Within r2SCAN, Nb2 Ta1 Ti1 (space group P4/mmm) is found to have a volume of the unit cell of 71.16 Å³ and a number of atoms in the cell of 4.

B2 ruthenium monosilicide was studied in r2SCAN+rVV10, where its volume of the unit cell equals 24.60 Å³ and its number of formula units Z equals 1.

Pd2 Th5 (space group C2/c) was studied in r2SCAN, where its volume of the unit cell (Z = 4) equals 804.4 Å³.

LaAs (space group Pm-3m) was studied in r2SCAN+rVV10, where its volume of the unit cell equals 51.72 Å³ and its number of formula units Z equals 1.

Fe2P-type Pt2Ge (space group P-62m) was studied in LDA, where its volume of the unit cell equals 134.3 Å³ and its number of formula units Z equals 3.

K2Ag2ZrTe4 (space group C222) was studied in BLYP, where its volume of the unit cell equals 688.2 Å³ and its number of atoms in the cell equals 18.

HgZn2PBi (space group P4mm) was studied in LDA, where its volume of the unit cell (5 atoms) equals 115.7 Å³.

MnFe2CoNi8 (space group Pmm2) was studied in MEAM (force field), where its volume of the unit cell equals 135.0 Å³ and its number of formula units Z equals 1.

Mg1 Rh2 Sc1 (space group Fm-3m) was studied in r2SCAN, where its volume of the unit cell equals 249.6 Å³, its number of formula units Z equals 4 and its volume per atom equals 15.60 Å³.

Within r2SCAN, B2 Ca1 Ni8 Th1 (space group P6/mmm) is found to have a volume of the unit cell of 147.7 Å³, a number of formula units Z of 1 and a volume per atom of 12.31 Å³.

Within GFN1-xTB (tight binding), Co4 Ge1 Si3 (space group R3) is found to have a volume of the unit cell (hexagonal axes) of 278.1 Å³ and a number of formula units Z of 3.

Ag2 Ba3 Sn7 (space group Cmmm) was studied in r2SCAN, where its volume of the unit cell (Z = 2) equals 726.5 Å³.

Within r2SCAN+rVV10, lead difluoride (space group I-42m) is found to have a volume of the unit cell of 372.5 Å³ and a number of atoms in the cell of 24.

Within PBE, cubic double perovskite BYNO is found to have a volume of the unit cell (40 atoms) of 614.7 Å³.

FeMnPtNi (space group Pmmm) was studied in MACE-MPA-0 (machine-learned potential), where its volume of the unit cell equals 52.45 Å³ and its number of atoms in the cell equals 4.

Within PBEsol, K2S (space group Fm-3m) is found to have a volume of the unit cell of 396.0 Å³, a number of formula units Z of 4 and a volume per atom of 33.00 Å³.

Within PBEsol, B2 Fe1 Pd1 (space group Imma) is found to have a volume of the unit cell (Z = 4) of 142.5 Å³.

Bi2 S1 Te2 (space group P-3m1) was studied in rev-vdW-DF2, where its volume of the unit cell equals 161.4 Å³ and its number of atoms in the cell equals 5.

ScYGaN3 (space group Cm) was studied in PBEsol, where its volume of the unit cell (24 atoms) equals 332.5 Å³.

Si3 Ti1 (space group P2₁/m) was studied in r2SCAN, where its volume of the unit cell equals 1231 Å³ and its number of atoms in the cell equals 80.

delafossite CuScO2 (space group R-3m) was studied in PBEsol, where its volume of the unit cell (hexagonal axes) equals 151.0 Å³ and its number of atoms in the cell equals 12.

Within r2SCAN+rVV10, Fe1 P4 Si4 (space group P1) is found to have a volume of the unit cell (Z = 1) of 142.3 Å³.

Ca2 Cl7 Li3 (space group P-1) was studied in r2SCAN+rVV10, where its volume of the unit cell (12 atoms) equals 271.1 Å³.

Nb1 S4 V1 (space group Pmma) was studied in r2SCAN+rVV10, where its volume of the unit cell (12 atoms) equals 223.9 Å³ and its volume per atom equals 18.66 Å³.

F5 Ga1 Mg1 (space group P-1) was studied in AM05, where its volume of the unit cell equals 87.03 Å³, its number of formula units Z equals 1 and its volume per atom equals 12.43 Å³.

Within r2SCAN, Ge2 Si1 Sn3 (space group P3m1) is found to have a volume of the unit cell (12 atoms) of 340.5 Å³.

Within r2SCAN, Cd3 Nb1 (space group Pm-3m) is found to have a volume of the unit cell of 77.93 Å³ and a number of formula units Z of 1.

bcc tin was studied in LDA, where its volume of the unit cell equals 51.21 Å³ and its number of atoms in the cell equals 2.

Within PBEsol, L10 FeNi is found to have a volume of the unit cell (Z = 1) of 21.60 Å³.

Ca1 Ni1 Si2 (space group R-3m) was studied in r2SCAN, where its volume of the unit cell (hexagonal axes) equals 208.6 Å³, its number of atoms in the cell equals 12 and its volume per atom equals 17.38 Å³.

Within PBEsol, Au5 Sc1 (space group F-43m) is found to have a volume of the unit cell of 439.5 Å³ and a number of formula units Z of 4.

ordered In₀.₈₇₅Al₀.₁₂₅P₀.₂₅As₀.₇₅ (space group Pm) was studied in LDA, where its volume of the unit cell (16 atoms) equals 419.1 Å³.